LiIn₄P₃TeS in R3m by r²SCAN+rVV10 -> unit cell volume (hexagonal axes, 30 atoms) 783.9 Å³